1. YInGa2O6 (R3, No. 146): DFT (PBEsol) unit-cell volume (hexagonal axes) 351.7 Å³, number of atoms in the cell 30